Computed values

Formula; Space group; System; Functional; Highest power factor over relaxation time (300 K) [×10¹⁰ W/(m K² s)]; Highest power factor over relaxation time (600 K) [×10¹⁰ W/(m K² s)]; Highest power factor over relaxation time (900 K) [×10¹⁰ W/(m K² s)]
Ba2SrSc2O6; I4/mmm; electrons in the conduction band; HSE06 + SOC; 5.8; 11; 17